DFT results

Q: What does HSE06 + spin-orbit coupling give for holes in melilite-type strontium magnesium disilicate?
A: The maximum power factor divided by relaxation time at room temperature is 19 ×10¹⁰ W/(m K² s), the maximum power factor divided by relaxation time at 600 K is 26 ×10¹⁰ W/(m K² s) and the maximum power factor divided by relaxation time at 900 K is 27 ×10¹⁰ W/(m K² s).

Task: estimate the HSE06 + spin-orbit coupling result for holes in AgAu3S2 (space group R-3m).
Answer: maximum power factor divided by relaxation time at room temperature 13 ×10¹⁰ W/(m K² s), maximum power factor divided by relaxation time at 600 K 36 ×10¹⁰ W/(m K² s) and maximum power factor divided by relaxation time at 900 K 56 ×10¹⁰ W/(m K² s)

Q: What does HSE06 + spin-orbit coupling give for holes in Hf2Pt2GaSb (space group I-42d)?
A: The maximum power factor divided by relaxation time at room temperature is 7.9 ×10¹⁰ W/(m K² s), the maximum power factor divided by relaxation time at 600 K is 21 ×10¹⁰ W/(m K² s) and the maximum power factor divided by relaxation time at 900 K is 32 ×10¹⁰ W/(m K² s).

Task: estimate the r²SCAN + spin-orbit coupling result for holes in CaAs2O6 (space group No. 162) (remark: The holes are so heavy that they may hop rather than move in bands, which the calculation assumes).
Answer: maximum power factor divided by relaxation time at room temperature 23 ×10¹⁰ W/(m K² s), maximum power factor divided by relaxation time at 600 K 29 ×10¹⁰ W/(m K² s) and maximum power factor divided by relaxation time at 900 K 29 ×10¹⁰ W/(m K² s)

Q: What does r²SCAN + spin-orbit coupling give for electrons in lithium hexafluorozirconate (Li2ZrF6) (space group No. 15) (remark: The electrons are so heavy that they may hop rather than move in bands, which the calculation assumes)?
A: The maximum power factor divided by relaxation time at room temperature is 8.1 ×10¹⁰ W/(m K² s), the maximum power factor divided by relaxation time at 600 K is 7.5 ×10¹⁰ W/(m K² s) and the maximum power factor divided by relaxation time at 900 K is 6.4 ×10¹⁰ W/(m K² s).

Q: What does r²SCAN + spin-orbit coupling give for holes in CaAl2Sb2O7 (space group No. 155)?
A: The maximum power factor divided by relaxation time at room temperature is 6.5 ×10¹⁰ W/(m K² s), the maximum power factor divided by relaxation time at 600 K is 16 ×10¹⁰ W/(m K² s) and the maximum power factor divided by relaxation time at 900 K is 22 ×10¹⁰ W/(m K² s).

Q: What does r²SCAN + spin-orbit coupling give for holes in In3AsP2 (space group No. 9) (remark: The undoped crystal's own electrons and holes change the coefficient by 10 μV/K or more up to 10¹⁸ per cm³ at 900 K, and the second set's often at heavier doping and lower temperature too. Those values hang on the gap, and on giving electrons and holes the same relaxation time. r2SCAN usually makes a gap too narrow. HSE06 gives these bands a gap of 1.02 eV)?
A: The maximum power factor divided by relaxation time at room temperature is 11 ×10¹⁰ W/(m K² s), the maximum power factor divided by relaxation time at 600 K is 36 ×10¹⁰ W/(m K² s) and the maximum power factor divided by relaxation time at 900 K is 63 ×10¹⁰ W/(m K² s).

Task: estimate the HSE06 hybrid DFT result for electrons in A-type Pr2O3 (space group P-3m1).
Answer: (S²σ/τ)_max at room temperature subject to abs(S) ≥ 100 μV/K 6.8 ×10¹⁰ W/(m K² s)

Q: What does HSE06 + spin-orbit coupling give for holes in Ca2MgAsP (space group No. 36)?
A: The (S²σ/τ)_max at room temperature subject to abs(S) ≥ 100 μV/K is 7.4 ×10¹⁰ W/(m K² s).

Task: estimate the HSE06 + spin-orbit coupling result for electrons in YRh3C (space group No. 221).
Answer: maximum power factor divided by relaxation time at room temperature 1.1 ×10¹⁰ W/(m K² s), maximum power factor divided by relaxation time at 600 K 6.0 ×10¹⁰ W/(m K² s) and maximum power factor divided by relaxation time at 900 K 13 ×10¹⁰ W/(m K² s)

Task: estimate the r²SCAN + spin-orbit coupling result for electrons in scheelite-type lanthanum arsenate.
Answer: maximum power factor divided by relaxation time at room temperature 22 ×10¹⁰ W/(m K² s), maximum power factor divided by relaxation time at 600 K 34 ×10¹⁰ W/(m K² s) and maximum power factor divided by relaxation time at 900 K 34 ×10¹⁰ W/(m K² s)

Task: estimate the HSE06 + spin-orbit coupling result for holes in BaAgInF6 (space group No. 149) (remark: The holes are so heavy that they may hop rather than move in bands, which the calculation assumes).
Answer: maximum power factor divided by relaxation time at room temperature 1.7 ×10¹⁰ W/(m K² s), maximum power factor divided by relaxation time at 600 K 1.2 ×10¹⁰ W/(m K² s) and maximum power factor divided by relaxation time at 900 K 0.90 ×10¹⁰ W/(m K² s)

Task: estimate the HSE06 + spin-orbit coupling result for electrons in YF3 (space group Cmcm).
Answer: maximum power factor divided by relaxation time at room temperature 5.0 ×10¹⁰ W/(m K² s), maximum power factor divided by relaxation time at 600 K 14 ×10¹⁰ W/(m K² s) and maximum power factor divided by relaxation time at 900 K 26 ×10¹⁰ W/(m K² s)

Q: What does r²SCAN + spin-orbit coupling give for holes in Ba3In2O5Se (space group No. 123) (remark: The undoped crystal's own electrons and holes change the coefficient by 10 μV/K or more up to 10¹⁹ per cm³ at 900 K, and the second set's often at heavier doping and lower temperature too. Those values hang on the gap, and on giving electrons and holes the same relaxation time. r2SCAN usually makes a gap too narrow. HSE06 gives these bands a gap of 1.31 eV)?
A: The maximum power factor divided by relaxation time at room temperature is 4.5 ×10¹⁰ W/(m K² s), the maximum power factor divided by relaxation time at 600 K is 16 ×10¹⁰ W/(m K² s) and the maximum power factor divided by relaxation time at 900 K is 28 ×10¹⁰ W/(m K² s).

Q: What does r²SCAN + spin-orbit coupling give for holes in geversite (platinum diantimonide) (remark: The undoped crystal's own electrons and holes change the coefficient by 10 μV/K or more up to 10¹⁹ per cm³ at 300 K, up to 10²⁰ at 600 K and up to 10²⁰ at 900 K, and the second set's often at heavier doping and lower temperature too. Those values hang on the gap, and on giving electrons and holes the same relaxation time. HSE06 gives these bands a gap of 0.11 eV)?
A: The maximum power factor divided by relaxation time at room temperature is 37 ×10¹⁰ W/(m K² s), the maximum power factor divided by relaxation time at 600 K is 80 ×10¹⁰ W/(m K² s) and the maximum power factor divided by relaxation time at 900 K is 96 ×10¹⁰ W/(m K² s).

Q: What does r²SCAN + spin-orbit coupling give for electrons in BaAg2S2 (space group No. 164)?
A: The maximum power factor divided by relaxation time at room temperature is 1.8 ×10¹⁰ W/(m K² s), the maximum power factor divided by relaxation time at 600 K is 5.0 ×10¹⁰ W/(m K² s) and the maximum power factor divided by relaxation time at 900 K is 9.0 ×10¹⁰ W/(m K² s).

Task: estimate the HSE06 + spin-orbit coupling result for electrons in Y(SeO3)F (space group No. 14).
Answer: maximum power factor divided by relaxation time at room temperature 11 ×10¹⁰ W/(m K² s), maximum power factor divided by relaxation time at 600 K 23 ×10¹⁰ W/(m K² s) and maximum power factor divided by relaxation time at 900 K 30 ×10¹⁰ W/(m K² s)

Q: What does HSE06 + spin-orbit coupling give for holes in Sr6GaN5 (space group No. 193)?
A: The maximum power factor divided by relaxation time at room temperature is 4.8 ×10¹⁰ W/(m K² s) and the maximum power factor divided by relaxation time at 600 K is 7.9 ×10¹⁰ W/(m K² s).

Task: estimate the HSE06 + spin-orbit coupling result for electrons in Ca2SnTe3 (space group Immm).
Answer: maximum power factor divided by relaxation time at room temperature 32 ×10¹⁰ W/(m K² s), maximum power factor divided by relaxation time at 600 K 82 ×10¹⁰ W/(m K² s) and maximum power factor divided by relaxation time at 900 K 120 ×10¹⁰ W/(m K² s)

Task: estimate the HSE06 + spin-orbit coupling result for holes in InGeTaO6 (space group No. 163).
Answer: maximum power factor divided by relaxation time at room temperature 25 ×10¹⁰ W/(m K² s) and maximum power factor divided by relaxation time at 600 K 34 ×10¹⁰ W/(m K² s)

Q: What does HSE06 + spin-orbit coupling give for electrons in In2Te3 (space group Cc)?
A: The (S²σ/τ)_max at room temperature subject to abs(S) ≥ 100 μV/K is 1.5 ×10¹⁰ W/(m K² s).

Q: What does r²SCAN + spin-orbit coupling give for holes in In4B6O15 (space group No. 146)?
A: The maximum power factor divided by relaxation time at room temperature is 8.8 ×10¹⁰ W/(m K² s), the maximum power factor divided by relaxation time at 600 K is 11 ×10¹⁰ W/(m K² s) and the maximum power factor divided by relaxation time at 900 K is 11 ×10¹⁰ W/(m K² s).

Q: What does r²SCAN + spin-orbit coupling give for electrons in Sr4PdTi3O12 (space group No. 2) (remark: The undoped crystal's own electrons and holes change the coefficient by 10 μV/K or more up to 10¹⁸ per cm³ at 900 K, and the second set's often at heavier doping and lower temperature too. Those values hang on the gap, and on giving electrons and holes the same relaxation time. r2SCAN usually makes a gap too narrow)?
A: The maximum power factor divided by relaxation time at room temperature is 7.1 ×10¹⁰ W/(m K² s), the maximum power factor divided by relaxation time at 600 K is 19 ×10¹⁰ W/(m K² s) and the maximum power factor divided by relaxation time at 900 K is 33 ×10¹⁰ W/(m K² s).

Q: What does r²SCAN + spin-orbit coupling give for electrons in K3NO4 (space group Pnma)?
A: The maximum power factor divided by relaxation time at room temperature is 3.1 ×10¹⁰ W/(m K² s), the maximum power factor divided by relaxation time at 600 K is 8.5 ×10¹⁰ W/(m K² s) and the maximum power factor divided by relaxation time at 900 K is 14 ×10¹⁰ W/(m K² s).

Task: estimate the r²SCAN + spin-orbit coupling result for holes in RbAsO2 (space group Pbcm) (remark: The holes are so heavy that they may hop rather than move in bands, which the calculation assumes).
Answer: maximum power factor divided by relaxation time at room temperature 14 ×10¹⁰ W/(m K² s), maximum power factor divided by relaxation time at 600 K 18 ×10¹⁰ W/(m K² s) and maximum power factor divided by relaxation time at 900 K 18 ×10¹⁰ W/(m K² s)

Q: What does r²SCAN + spin-orbit coupling give for electrons in orthorhombic germanium monosulfide (space group No. 62)?
A: The maximum power factor divided by relaxation time at room temperature is 25 ×10¹⁰ W/(m K² s), the maximum power factor divided by relaxation time at 600 K is 61 ×10¹⁰ W/(m K² s) and the maximum power factor divided by relaxation time at 900 K is 95 ×10¹⁰ W/(m K² s).

Q: What does r²SCAN + spin-orbit coupling give for electrons in Li2Ta4O11 (space group R-3c)?
A: The maximum power factor divided by relaxation time at room temperature is 16 ×10¹⁰ W/(m K² s), the maximum power factor divided by relaxation time at 600 K is 21 ×10¹⁰ W/(m K² s) and the maximum power factor divided by relaxation time at 900 K is 21 ×10¹⁰ W/(m K² s).

Task: estimate the HSE06 + spin-orbit coupling result for electrons in lanthanum iodide (LaI3) (space group No. 63).
Answer: maximum power factor divided by relaxation time at 600 K 12 ×10¹⁰ W/(m K² s) and maximum power factor divided by relaxation time at 900 K 21 ×10¹⁰ W/(m K² s)

Q: What does r²SCAN + spin-orbit coupling give for electrons in Mg2SeS (space group No. 115)?
A: The maximum power factor divided by relaxation time at room temperature is 2.6 ×10¹⁰ W/(m K² s), the maximum power factor divided by relaxation time at 600 K is 9.7 ×10¹⁰ W/(m K² s) and the maximum power factor divided by relaxation time at 900 K is 21 ×10¹⁰ W/(m K² s).

Task: estimate the HSE06 + spin-orbit coupling result for holes in Tl2HgGeTe4 (space group I-42m).
Answer: maximum power factor divided by relaxation time at room temperature 3.6 ×10¹⁰ W/(m K² s), maximum power factor divided by relaxation time at 600 K 10 ×10¹⁰ W/(m K² s) and maximum power factor divided by relaxation time at 900 K 18 ×10¹⁰ W/(m K² s)

Task: estimate the HSE06 + spin-orbit coupling result for electrons in Cu3AuS2 (space group No. 1).
Answer: (S²σ/τ)_max at room temperature subject to abs(S) ≥ 100 μV/K 6.6 ×10¹⁰ W/(m K² s)

Task: estimate the HSE06 + spin-orbit coupling result for electrons in Zn2Ge3O8 (space group No. 212).
Answer: maximum power factor divided by relaxation time at room temperature 2.3 ×10¹⁰ W/(m K² s), maximum power factor divided by relaxation time at 600 K 6.3 ×10¹⁰ W/(m K² s) and maximum power factor divided by relaxation time at 900 K 11 ×10¹⁰ W/(m K² s)